## paraguanajuatite (Bi2Se3)
PBE+D3(BJ) results
unit-cell volume (hexagonal axes, 15 atoms): 423.1 Å³

## Pd3Au2AgPb2 (Amm2)
DFT-PBEsol results
unit-cell volume: 286.3 Å³
number of atoms in the cell: 16

## LiPtRhO4 (P4122)
DFT-r2SCAN results
unit-cell volume (28 atoms): 317.2 Å³

## NaNi3Al4O12 (Amm2)
DFT-r2SCAN results
unit-cell volume (40 atoms): 422.8 Å³
volume per atom: 10.57 Å³

## PtTe (R-3m)
vdW-DF-cx results
unit-cell volume (hexagonal axes, 12 atoms): 272.2 Å³

## InAlPBi (P-4m2)
SG4 results
unit-cell volume (Z = 2): 224.3 Å³
volume per atom: 28.04 Å³

## TaIBr2F6 (C2)
r2SCAN+D4 results
unit-cell volume (Z = 2): 473.4 Å³

## YbGePCl (R3m)
rev-vdW-DF2 results
unit-cell volume (hexagonal axes): 286.3 Å³
number of atoms in the cell: 12
volume per atom: 23.86 Å³

## AuCu2 (I4/mmm)
DFT-PBEsol results
unit-cell volume (Z = 2): 79.71 Å³
volume per atom: 13.29 Å³

## Fe2NiPb (P4/mmm)
MS1 results
unit-cell volume: 56.89 Å³
number of atoms in the cell: 4
volume per atom: 14.22 Å³

## SrTi2HfO6 (R32)
DFT-PBE results
unit-cell volume (hexagonal axes): 358.0 Å³
number of formula units Z: 3

## Ag2Cu3NiSn2 (Pm)
DFT-PBEsol results
unit-cell volume (8 atoms): 120.5 Å³